Computed values

Within r2SCAN+SOC, V4Cr3Ru2 (P-3m1) is found to have a magnetic anisotropy constant K of 0.40 MJ/m³ and a magnetic anisotropy ΔE of 0.043 meV per magnetic atom.
orthorhombic VCo6Al5 (Cmmm) was studied in r2SCAN+SOC, where its magnetic anisotropy constant K equals 0.038 MJ/m³ and its magnetic anisotropy ΔE equals 0.0055 meV per magnetic atom.